Computed values

Pt3Sc (P63/mmc)
functional: r2SCAN meta-GGA
permittivity at 633 nm (ε1): 15
permittivity at 633 nm (ε2): 22

Al3PdIr2Hf3 (P-62m)
functional: r2SCAN meta-GGA
plasma frequency: 3.53 eV
rms Fermi velocity: 3.98 ×10⁵ m/s
resistivity times mean free path: 19.6 ×10⁻¹⁶ Ω m²
lowest plasma frequency: 1.74 eV
highest plasma frequency: 5.60 eV
resistivity times mean free path along best axis: 8.90 ×10⁻¹⁶ Ω m²

NiTiHf2 (P4/mmm)
functional: PET-OMat-S (machine-learned potential)
volume: 17.8 Å³/atom

Zn4TeSe2S (1 1 0) (I-42m)
functional: r²SCAN+rVV10
surface semilocal electron affinity: 3.85 eV
surface semilocal ionisation energy: 5.80 eV

Au2B2STe2Se (C2)
functional: GGA-PBEsol
lowest optical phonon at the zone centre (negative if imaginary): -29.65 cm⁻¹

AgCuPdF6 (P42nm)
functional: r²SCAN+U
resistivity times mean free path along worst axis: 353 ×10⁻¹⁶ Ω m²
spin polarisation of current: 100 %

Mn3BiO8 (P4332)
functional: r²SCAN + SOC
orbital moments (spins along a, Bi): 0.008 μB
orbital moments (spins along a, Mn): -0.018 μB

Hf7CeO16 (P-1)
functional: r2SCAN meta-GGA
elastic constant (C45): 6.3 GPa
elastic constant (C46): -9.1 GPa
elastic constant (C56): 19.4 GPa

AuAs (Cmcm)
functional: BEEF-vdW
lowest optical phonon at the zone centre (negative if imaginary): 52.64 cm⁻¹

GaBa4Ge7 (P-6m2)
functional: vdW-DF-C09
remark: doubtful: it includes the strain energy of another functional's geometry
energy of formation: -0.61 eV/atom

C6H6CoNO3P (P-1)
functional: r²SCAN+rVV10
theoretical layer band gap: 1.87 eV
theoretical layer least direct gap: 1.93 eV

Ti3Ba4O10 (I4/mmm)
functional: r2SCAN meta-GGA
remark: has imaginary modes
most imaginary phonon frequency: -203 cm-1
highest phonon frequency: 738 cm-1
highest longitudinal phonon frequency at gamma: 652 cm-1

VHf2Ge2 (P4/mbm)
functional: PET-OMat-S (machine-learned potential)
bulk modulus: 145 GPa

Sn2Co (I4/mcm), -0.8% (100) biaxial strain
functional: PBEsol+DMFT
largest lasting moment of a d shell in the paramagnet: 0.171 μB
largest instantaneous moment of a d shell: 1.388 μB
mass enhancement of the quasiparticles: 1.346

Mg5Sc (Cmmm)
functional: r2SCAN meta-GGA
mean Bader charge (Sc): 0.90 e
mean Bader charge (Mg): -0.18 e

NaIO2F2 (Cmcm)
functional: r2SCAN meta-GGA
isochoric specific heat at 298 K: 0.562 J/(g K)

B8 MgTe, +1.5% (11-20) biaxial strain
functional: GGA-PBEsol
lowest optical phonon at the zone centre (negative if imaginary): 88.96 cm⁻¹
mean electronic relative permittivity: 9.089
long-wavelength refractive index (mean over directions): 3.015

BaAu2GaGe (I-4m2)
functional: HSE06 hybrid DFT
density of states within about 0.2 eV of the Fermi level: 0.382 states/eV per atom

Co4IrZr (F-43m)
functional: PBEsol+DMFT
largest lasting moment of a d shell in the paramagnet: 0.665 μB
largest instantaneous moment of a d shell: 1.561 μB

U2Ti (P6/mmm), (10-11) surface
functional: r2SCAN meta-GGA
surface energy: 2.02 J/m2

Sn3Ti2S6Se4 (P3m1), neutral sulfur vacancy (V_S) (site 2 of 6), 45 atoms per supercell, pure elements as reference
functional: rVV10
defect formation energy: 2.00 eV

V2CAs MAX phase
functional: r²SCAN+rVV10
volume: 11.7 Å³/atom

Zn2AgLa (F-43m)
functional: r2SCAN meta-GGA
colour CIELAB (L*): 83
colour CIELAB (a*): 0.00
colour CIELAB (b*): 15
colour CIELAB (C*): 15

CaSr3O4 (Pm-3m)
functional: rSCAN
volume: 16.4 Å³/atom